Calculated properties

Formula & Space group & System & Theory & Remark & Result & experiment \\
\hline
LaCuAuGe$_2$ & I$\bar{4}$m2 & - & r2SCAN & - & states at Fermi level with spin-orbit coupling 0.26 per eV per atom & - \\
NaCrF6 & Pnma & - & r²SCAN+U & - & calculated band gap 0.90 eV & - \\
cubic CdSe & F$\bar{4}$3m & - & HSE06+D3 & - & calculated band gap 1.58 eV & band gap 1.7 eV (sphalerite, 300 K, direct) \\
I$_2$O$_5$ & P2$_1$/c & T = 300 K & r²SCAN+rVV10 & - & lattice thermal conductivity within one 100 nm grain (a) 1.5 W/(m K); lattice thermal conductivity within one 100 nm grain (b) 1.5 W/(m K); lattice thermal conductivity within one 100 nm grain (c) 0.92 W/(m K) & - \\
Ba$_2$BiInS$_5$ & Cmc2$_1$ & - & HSE06, corrected for spin-orbit coupling & - & formation energy -1.36 eV per atom & - \\
Ni3C & R-3c & - & r2SCAN & - & volume 9.6 Å³ per atom & - \\
Eu$_4$As$_2$O & I4/mmm & (103) slab, outermost layer a half layer of Eu, subsurface As & r²SCAN+rVV10 & - & surface energy 0.87 J/m² & - \\
SrAg$_4$Ga & Cmmm & - & r2SCAN & - & states at the Fermi level 0.34 per eV per atom & - \\
BaAg$_2$ZnF$_6$ & P2$_1$/c & - & r²SCAN shifted to the HSE06 gap & - & onset of direct absorption at 1 per μm 4.68 eV; calculated onset above band gap 0.78 eV; onset of direct absorption at 10 per μm 6.67 eV; direct absorption at 589 nm 0.00 per μm; efficiency of an ideal solar cell 0.5 μm thick by direct absorption 0.0 % & - \\
ordered Sr$_{0.2}$Ca$_{0.8}$O & C2/m & - & HSE06 & - & calculated band gap 5.16 eV & - \\
Sm$_5$Pt$_2$Te$_2$ & Cmcm & - & r2SCAN & - & density 9.27 g/cm³; energy above competing phases 48 meV/atom; states at Fermi level 0.75 per eV per atom & - \\
FeAs$_4$ & C222$_1$ & arsenic vacancy, 8c site (0.22, 0.48, 0.7) & r²SCAN with HSE06 band edges & - & unpaired electrons (charge -1) 0.00; unpaired electrons (charge -2) 1 & - \\
PbI2 & Fm-3m & - & r2SCAN & - & relative energy of the rutile form -80 meV per atom & - \\
Ba$_6$NiAu$_3$ & P2$_1$/c & - & r2SCAN & - & states at the Fermi level 0.63 per eV per atom & - \\
Mg2TeSe & P3m1 & N on Se's site & r²SCAN+rVV10 with HSE06 band edges & further charges may be stable & zero phonon line (electron capture at charge 0) 2.12 eV & - \\
Ni$_5$(SeO$_3$)$_4$Br$_2$ & P$\bar{1}$ & - & r²SCAN+U & - & magnetic moment 0.00 μB per atom & - \\